First-principles data

RbInPo [Cmcm], (110) surface, 8.9 Å film by HSE06 → theoretical minimum direct band gap 0.703 eV
MgCdHg2Te4 (magnesium cadmium mercury telluride) [P-42m] by HISS → theoretical minimum direct band gap 1.371 eV
C6H5FN2 [P-1], under 3 GPa pressure by r2SCANh → theoretical minimum direct band gap 4.292 eV
MgSn5Se6 (magnesium tin selenide) [C2/m], +5.4% [100]/[010] shear strain by HSE06 → theoretical minimum direct band gap 0.616 eV, strain-induced change in total energy 5.251 meV per atom, shear stress 1.200 GPa